Calculated properties

| crystal | symmetry | case | theory | remark | result | experiment |
|---|---|---|---|---|---|---|
| Ga4AlInN6 | Cmmm | +1.6% uniaxial strain along [001] | PBEsol | without LO-TO splitting | highest-frequency Γ mode without LO–TO splitting 680 cm⁻¹ | - |
| WRh6Pt | C2/m | - | r2SCAN | - | asymmetry parameter of the electric field gradient at W 0.95 | - |
| CrPd2Pt5 | I4/mmm | - | r2SCAN | - | slope of ln(magnetic moment) vs. ln(volume) 0.76; bulk modulus of elasticity 229 GPa | - |
| In2PbI6 | R3 | - | HSE06 | doubtful: it includes the strain energy of another functional's geometry | E_f -0.68 eV atom⁻¹ | - |
| La6Co2Au | Immm | - | r2SCAN | - | occupation n_5d per La atom 2.3; centroid of the occupied La 5d PDOS (EF = 0) -1.48 eV; occupation n_4f per La atom 0.2; centroid of the occupied La 4f PDOS (EF = 0) -1.26 eV; occupation n_3d per Co atom 7.9; centroid of the occupied Co 3d PDOS (EF = 0) -1.58 eV | - |
| Sn3O4 | Pbam | - | r2SCAN | - | maximum polar-mode LO frequency ωLO 611 cm⁻¹ | - |
| Fe5Al6 | Immm | - | r2SCAN | - | mean atomic volume 13.3 Å3/atom | - |
| Mg3Co2O7 | Cmc21 | - | r2SCAN+U and HSE06 | - | elastic constant C11 317 GPa; elastic constant C12 105 GPa; elastic constant C13 119 GPa; elastic constant C22 301 GPa; elastic constant C23 120 GPa; elastic constant C33 348 GPa | - |
| WRu3 | Pmmn | - | r2SCAN | metallic, and in good metals electrons carry most of the heat | electronic contribution to the thermal conductivity at 300 K (Wiedemann–Franz law) 27 W m-1 K-1; K/G 1.93; vl 6.26 km s⁻¹; vt 3.47 km s⁻¹; Debye velocity 3.86 km s⁻¹; Debye temp. 476 K; theoretical minimum κL 1.3 W m-1 K-1 | - |
| Pb4SnSe3Te2 | I4mm | - | PBEsol | without LO-TO splitting | highest-frequency Γ mode without LO–TO splitting 143 cm⁻¹ | - |
| GaS | Pnnm | +2% uniaxial strain along [100] | AM05 | - | relative permittivity εr (electronic contribution, averaged over directions) 6.910; polarization-averaged long-wavelength refractive index 2.629 | unstrained GaS (P63/mmc): refractive index 2.715 (at 633 nm); unstrained GaS (hexagonal, P63/mmc): electronic permittivity 5.3 (along c) |
| K2TlInI4 | P2/m | - | r2SCAN+rVV10 | - | E_hull 29 meV atom⁻¹; cohesive energy of the solid 2.71 eV atom⁻¹; ρ 4.42 g/cm³; ΔHf (incl. SOC) -1.095 eV atom⁻¹ | - |
| PbO | P63mc | - | vdW-DF | - | lowest zone-centre optic mode frequency (negative when imaginary) 10.33 cm⁻¹ | - |
| RbVO2(SO4) | P212121 | - | r2SCAN | - | high-frequency dielectric constant ε∞ 3.11; ionic contribution to the dielectric constant 6.10; optical refractive index 1.76; birefringence 0.176; below-gap reflectance 0.076; electronic polarizability αe 13.3 Å³ per formula unit | - |
| amorphous In66Sn23Al11 oxide | - | - | r2SCAN+rVV10 | a learned potential made the glass | optical relative permittivity ε_opt 4.21; static relative permittivity 14.9 | - |
| CuAgAuZn2 | Cmcm | - | r2SCAN | - | average Bader volume of Cu 12.3 Å3; average Bader volume of Ag 16.9 Å3; average Bader volume of Au 19.8 Å3; average Bader volume of Zn 12.4 Å3 | - |
| Ca4BiAsI2 | P2/m | - | r2SCAN+rVV10 shifted to the HSE06 gap | - | calculated energy difference ΔE (absorption onset minus band gap) 0.45 eV; threshold energy for direct absorption of 10 per micrometer 2.57 eV; absorption coefficient at 589 nm from direct transitions 1.5 per μm; η_max of an ideal 0.5 μm thick solar cell (direct transitions only) 21.9 % | - |
| FrNiCl3 | P63/mmc | - | HSE06 | - | calculated direct band gap 4.47 eV; bandgap calculated with spin–orbit coupling (SOC) 4.43 eV | - |
| MnPd12Zn3 | P4/mmm | - | r2SCAN | - | closest Pd–Zn contact distance 2.73 Å; closest Mn–Pd contact distance 2.74 Å; shortest Pd–Pd distance 2.74 Å | - |
| BaLuHO2 | P3221 | - | r2SCAN | - | occupation n_2p per O atom 5.1; centroid of the occupied O 2p PDOS (E_VBM = 0) -1.83 eV; occupation n_1s per H atom 1.4; centroid of the occupied H 1s PDOS (E_VBM = 0) -1.79 eV | - |
| CaV2O4 | P21/c | - | r2SCAN+U | - | Ca RMS displacement per axis at 0 K 0.044 Å; V RMS displacement per axis at 0 K 0.037 Å; O RMS displacement per axis at 0 K 0.052 Å | - |
| Y3Ni6Sn5 | Immm | - | r2SCAN | - | E_f -0.52 eV atom⁻¹ | - |
| V5Al2C3 | R-3m | - | optPBE-vdW | - | DOS within ~0.2 eV of EF 0.526 states/eV per atom | - |
| ZrSe3 | P21/m | under biaxial strain of -3% in the (001) plane | HSE06+D3(BJ) | - | E_strained − E_unstrained 19.23 meV atom⁻¹; average of the two in-plane principal stresses (tension taken as positive) -4.534 GPa | - |
| AlNb2Mo3 | P2/m | - | LDA | - | DOS within ~0.4 eV of EF 0.839 states/eV per atom | - |
| Mo4CrAlN2 | P-6m2 | - | AM05 | - | DOS within ~0.2 eV of EF 0.952 states/eV per atom | - |
| TcMn2B | Cmcm | double counting: fixed, bands: pbesol, kelvin: 600 | PBEsol+DMFT at 600 K with a fixed double counting | - | magnetic-ion character at the poorer band edge in DMFT, set to 0 if gapless or if a wide band determines the gap 0.00 % | - |
| Heusler Pd2HfGa | - | - | RPBE | - | net magnetization 0.00 Bohr magnetons per atom | - |
| KBaAgVSe4 | I-4 | - | vdW-DF-cx | - | DOS within ~0.2 eV of EF 0.455 states/eV per atom; spin polarization near the Fermi level 99.98 %; largest atomic spin magnetic moment 1.045 μ_B | - |
| SnS | Cmc21 | - | r2SCAN and r2SCAN+rVV10 | signs depend on the cell's orientation | r33 (electronic contribution) -2.29 pm/V; r13 (electronic contribution) -2.16 pm/V; r51 (electronic contribution) -1.97 pm/V; r23 (electronic contribution) 1.85 pm/V; r42 (electronic contribution) 1.69 pm/V | - |
| β-ZnC2O4 | - | interstitial H atom, defect formation energy minimized over growth conditions | r2SCAN with HSE06 band edges | - | formation energy at the VBM for charge state +1 -1.35 eV; formation energy at the VBM for charge state 0 2.08 eV; formation energy at the VBM for charge state -1 5.03 eV | - |
| (001)-oriented K2HgB3CN2 surface | C2 | - | r2SCAN+rVV10 | - | surface formation energy 0.32 J/m2 | - |